Computed values

MgRuP (P4/nmm, no. 129) | DFT (r2SCAN) | states at the Fermi level per eV per atom of its element (Ru 4d): 0.64 | states at the Fermi level per eV per atom of its element (P 3p): 0.32
ZrV$_2$Al$_4$ (I4/mmm, no. 139) | DFT (r2SCAN) | states at the Fermi level per eV per atom of its element (Zr 4d): 0.75 | states at the Fermi level per eV per atom of its element (V 3d): 0.31 | states at the Fermi level per eV per atom of its element (Al 3p): 0.077
LaRhTl (P$\bar{6}$2m, no. 189) | DFT (r2SCAN) | states at the Fermi level per eV per atom of its element (La 5d): 0.73 | states at the Fermi level per eV per atom of its element (La 4f): 0.11 | states at the Fermi level per eV per atom of its element (Rh 4d): 0.49 | states at the Fermi level per eV per atom of its element (Tl 6s): 0.036 | states at the Fermi level per eV per atom of its element (Tl 6p): 0.71
YMgGe (Pnma, no. 62) | DFT (r2SCAN) | states at the Fermi level per eV per atom of its element (Y 4d): 0.97 | states at the Fermi level per eV per atom of its element (Ge 4s): 0.012 | states at the Fermi level per eV per atom of its element (Ge 4p): 0.12
Hf2Zn3 (Cmcm) | DFT (r2SCAN) | states at the Fermi level per eV per atom of its element (Hf 5d): 1.24 | states at the Fermi level per eV per atom of its element (Zn 3d): 0.023
Y5Rh4Ge10 (P4/mbm) | DFT (r2SCAN) | states at the Fermi level per eV per atom of its element (Y 4d): 0.42 | states at the Fermi level per eV per atom of its element (Rh 4d): 0.38 | states at the Fermi level per eV per atom of its element (Ge 4s): 0.031 | states at the Fermi level per eV per atom of its element (Ge 4p): 0.24
V$_2$W$_2$Mo$_3$ (C2/m, no. 12) | DFT (r2SCAN) | states at the Fermi level per eV per atom of its element (V 3d): 0.61 | states at the Fermi level per eV per atom of its element (W 5d): 0.29 | states at the Fermi level per eV per atom of its element (Mo 4d): 0.32
ordered NiTe$_{0.5}$Se$_{0.5}$ (Amm2, no. 38) | DFT (r2SCAN) | states at the Fermi level per eV per atom of its element (Ni 3d): 0.60 | states at the Fermi level per eV per atom of its element (Te 5s): 0.021 | states at the Fermi level per eV per atom of its element (Te 5p): 0.40 | states at the Fermi level per eV per atom of its element (Se 4p): 0.32
NiRh$_3$Ga$_4$ (Fmmm, no. 69) | DFT (r2SCAN) | states at the Fermi level per eV per atom of its element (Ni 3d): 0.52 | states at the Fermi level per eV per atom of its element (Rh 4d): 0.44 | states at the Fermi level per eV per atom of its element (Ga 4s): 0.047 | states at the Fermi level per eV per atom of its element (Ga 4p): 0.19
V$_2$MoCr (F$\bar{4}$3m, no. 216) | DFT (r2SCAN) | states at the Fermi level per eV per atom of its element (V 3d): 1.00 | states at the Fermi level per eV per atom of its element (Mo 4d): 0.38 | states at the Fermi level per eV per atom of its element (Cr 3d): 0.67
Fe$_6$CoPt$_5$ (Immm, no. 71) | DFT (r2SCAN) | states at the Fermi level per eV per atom of its element (Fe 3d): 0.95 | states at the Fermi level per eV per atom of its element (Co 3d): 0.48 | states at the Fermi level per eV per atom of its element (Pt 5d): 0.23
Hf$_2$Zr$_2$Co$_2$In$_5$ (P2/m, no. 10) | DFT (r2SCAN) | states at the Fermi level per eV per atom of its element (Hf 5d): 0.38 | states at the Fermi level per eV per atom of its element (Zr 4d): 0.53 | states at the Fermi level per eV per atom of its element (Co 3d): 0.26 | states at the Fermi level per eV per atom of its element (In 5s): 0.014 | states at the Fermi level per eV per atom of its element (In 5p): 0.16
Ho$_4$Ni$_2$InGe$_4$ (C2/m, no. 12) | DFT (r2SCAN) | states at the Fermi level per eV per atom of its element (Ho 5d): 0.34 | states at the Fermi level per eV per atom of its element (Ni 3d): 0.39 | states at the Fermi level per eV per atom of its element (In 5s): 0.013 | states at the Fermi level per eV per atom of its element (In 5p): 0.15 | states at the Fermi level per eV per atom of its element (Ge 4s): 0.012 | states at the Fermi level per eV per atom of its element (Ge 4p): 0.16
Ba$_2$Pt$_4$AgGe$_3$ (P$\bar{4}$m2, no. 115) | DFT (r2SCAN) | states at the Fermi level per eV per atom of its element (Ba 5d): 0.48 | states at the Fermi level per eV per atom of its element (Pt 5d): 0.34 | states at the Fermi level per eV per atom of its element (Ag 4d): 0.074 | states at the Fermi level per eV per atom of its element (Ge 4s): 0.055 | states at the Fermi level per eV per atom of its element (Ge 4p): 0.61
Ti$_3$Cu$_4$In (P4/mmm, no. 123) | DFT (r2SCAN) | states at the Fermi level per eV per atom of its element (Ti 3d): 1.03 | states at the Fermi level per eV per atom of its element (Cu 3d): 0.11 | states at the Fermi level per eV per atom of its element (In 5s): 0.033 | states at the Fermi level per eV per atom of its element (In 5p): 0.20
SrLa$_3$Y$_2$Te$_6$ (C2/m, no. 12) | r2SCAN+rVV10 | states at the Fermi level per eV per atom of its element (Sr 4d): 0.39 | states at the Fermi level per eV per atom of its element (La 5d): 1.12 | states at the Fermi level per eV per atom of its element (La 4f): 0.24 | states at the Fermi level per eV per atom of its element (Y 4d): 0.94 | states at the Fermi level per eV per atom of its element (Te 5s): 0.005 | states at the Fermi level per eV per atom of its element (Te 5p): 0.078
BaHfZn$_4$ (P6/mmm, no. 191) | DFT (r2SCAN) | states at the Fermi level per eV per atom of its element (Ba 5d): 1.07 | states at the Fermi level per eV per atom of its element (Hf 5d): 1.07 | states at the Fermi level per eV per atom of its element (Zn 3d): 0.012
Bi$_2$Cu$_2$ScO$_4$Se$_2$ (I4/mmm, no. 139) | r2SCAN+rVV10 | states at the Fermi level per eV per atom of its element (Bi 6s): 0.024 | states at the Fermi level per eV per atom of its element (Bi 6p): 0.021 | states at the Fermi level per eV per atom of its element (Cu 3d): 0.35 | states at the Fermi level per eV per atom of its element (Sc 3d): 0.008 | states at the Fermi level per eV per atom of its element (O 2p): 0.020 | states at the Fermi level per eV per atom of its element (Se 4p): 0.56
NiSi$_3$P$_3$ (P2$_1$, no. 4) | DFT (r2SCAN) | states at the Fermi level per eV per atom of its element (Ni 3d): 0.57 | states at the Fermi level per eV per atom of its element (Si 3p): 0.20 | states at the Fermi level per eV per atom of its element (P 3p): 0.16
Pt$_2$AgAu (C2/m, no. 12) | DFT (r2SCAN) | states at the Fermi level per eV per atom of its element (Pt 5d): 0.62 | states at the Fermi level per eV per atom of its element (Ag 4d): 0.040 | states at the Fermi level per eV per atom of its element (Au 5d): 0.12
Ba$_5$SnCl$_5$ (C2/m, no. 12) | r2SCAN+rVV10 | states at the Fermi level per eV per atom of its element (Ba 5d): 0.58 | states at the Fermi level per eV per atom of its element (Sn 5s): 0.001 | states at the Fermi level per eV per atom of its element (Sn 5p): 0.088 | states at the Fermi level per eV per atom of its element (Cl 3p): 0.016
Sr$_3$Pt$_8$Ga (R3m, no. 160) | DFT (r2SCAN) | states at the Fermi level per eV per atom of its element (Sr 4d): 0.14 | states at the Fermi level per eV per atom of its element (Pt 5d): 0.36 | states at the Fermi level per eV per atom of its element (Ga 4s): 0.016 | states at the Fermi level per eV per atom of its element (Ga 4p): 0.29
Sc3IrGa3Ge2 (P-62m) | DFT (r2SCAN) | states at the Fermi level per eV per atom of its element (Sc 3d): 0.48 | states at the Fermi level per eV per atom of its element (Ir 5d): 0.15 | states at the Fermi level per eV per atom of its element (Ga 4s): 0.011 | states at the Fermi level per eV per atom of its element (Ga 4p): 0.11 | states at the Fermi level per eV per atom of its element (Ge 4s): 0.010 | states at the Fermi level per eV per atom of its element (Ge 4p): 0.059
Sc3NiSi3 (Pnma) | DFT (r2SCAN) | states at the Fermi level per eV per atom of its element (Sc 3d): 0.74 | states at the Fermi level per eV per atom of its element (Ni 3d): 0.45 | states at the Fermi level per eV per atom of its element (Si 3p): 0.18
Ba$_3$Rh$_4$Sb$_4$ (Immm, no. 71) | r2SCAN+rVV10 | states at the Fermi level per eV per atom of its element (Ba 5d): 0.38 | states at the Fermi level per eV per atom of its element (Rh 4d): 0.84 | states at the Fermi level per eV per atom of its element (Sb 5s): 0.028 | states at the Fermi level per eV per atom of its element (Sb 5p): 0.56
BaAg$_3$Sn$_2$ (C2/m, no. 12) | DFT (r2SCAN) | states at the Fermi level per eV per atom of its element (Ba 5d): 0.61 | states at the Fermi level per eV per atom of its element (Ag 4d): 0.084 | states at the Fermi level per eV per atom of its element (Sn 5s): 0.030 | states at the Fermi level per eV per atom of its element (Sn 5p): 0.86
Ta$_4$Mo$_3$Cr (P4/mmm, no. 123) | DFT (r2SCAN) | states at the Fermi level per eV per atom of its element (Ta 5d): 0.42 | states at the Fermi level per eV per atom of its element (Mo 4d): 0.65 | states at the Fermi level per eV per atom of its element (Cr 3d): 1.16
La$_2$Mg$_6$Ag$_3$ (P$\bar{6}$2m, no. 189) | DFT (r2SCAN) | states at the Fermi level per eV per atom of its element (La 5d): 2.10 | states at the Fermi level per eV per atom of its element (La 4f): 0.14 | states at the Fermi level per eV per atom of its element (Ag 4d): 0.051
Na$_2$AuZn$_3$ (R$\bar{3}$m, no. 166) | DFT (r2SCAN) | states at the Fermi level per eV per atom of its element (Au 5d): 0.081 | states at the Fermi level per eV per atom of its element (Zn 3d): 0.007
Hf5Ru6Sb (Immm) | DFT (r2SCAN) | states at the Fermi level per eV per atom of its element (Hf 5d): 0.23 | states at the Fermi level per eV per atom of its element (Ru 4d): 0.59 | states at the Fermi level per eV per atom of its element (Sb 5s): 0.016 | states at the Fermi level per eV per atom of its element (Sb 5p): 0.17
ZrNiCu$_4$ (F$\bar{4}$3m, no. 216) | DFT (r2SCAN) | states at the Fermi level per eV per atom of its element (Zr 4d): 0.37 | states at the Fermi level per eV per atom of its element (Ni 3d): 0.26 | states at the Fermi level per eV per atom of its element (Cu 3d): 0.10
CuAg$_9$ (Pmmm, no. 47) | DFT (r2SCAN) | states at the Fermi level per eV per atom of its element (Cu 3d): 0.085 | states at the Fermi level per eV per atom of its element (Ag 4d): 0.040